Calculated properties

- MgHgS2 (R3m): PET-MAD-S 1.6 (machine-learned potential) cell volume V (hexagonal axes) 292.6 Å³, number of atoms in the cell 12, volume per atom 24.39 Å³
- orthorhombic Zr2TiC3 (Immm, no. 71): r²SCAN cell volume V 145.8 Å³, number of atoms in the cell 12
- tetragonal CsMgP (P4/nmm, no. 129): LDA cell volume V (Z = 2) 162.8 Å³
- rhombohedral InB4N2P3 (R3m, no. 160): GFN1-xTB (tight binding) cell volume V (hexagonal axes, 30 atoms) 353.2 Å³
- CaSO3 (P63): r²SCAN cell volume V 540.8 Å³, number of atoms in the cell 40
- monoclinic Ga4Al2P3N3 (Pm, no. 6): PET-MAD-S 1.6 (machine-learned potential) cell volume V 182.7 Å³, number of formula units Z 1
- tetragonal YTaO4 (P-4m2, no. 115): PET-MAD-S 1.6+D3(BJ) (machine-learned potential) cell volume V (6 atoms) 67.47 Å³
- rock-salt SiC (Fm-3m): MACE-MPA-0 (machine-learned potential) cell volume V (Z = 4) 68.38 Å³, volume per atom 8.547 Å³
- tetragonal Be3As2Se2 (I41/amd, no. 141): r²SCAN cell volume V (28 atoms) 502.9 Å³, volume per atom 17.96 Å³
- tetragonal Na2CaEuF8 (I-4m2, no. 119): r²SCAN cell volume V (24 atoms) 317.3 Å³
- trigonal Pd5Ni2Si2Ge2 (P3m1, no. 156): LDA cell volume V 155.7 Å³, number of formula units Z 1, volume per atom 14.15 Å³
- rhombohedral Ti2Pt2GeSn (R3m, no. 160): PET-OMAD-S (machine-learned potential) cell volume V (hexagonal axes, 18 atoms) 330.3 Å³, volume per atom 18.35 Å³
- Cu3Se2Cl (Cc): r²SCAN cell volume V 484.1 Å³, number of formula units Z 4
- Zr2Tl (I4/mmm): HSE cell volume V (6 atoms) 137.7 Å³, volume per atom 22.96 Å³
- Y2MnZnC (P4/mmm): GAM (remark: doubtful) cell volume V (Z = 1) 99.12 Å³
- tetragonal Zn2ThSi4O12 (P4/nbm, no. 125): r²SCAN cell volume V (38 atoms) 435.1 Å³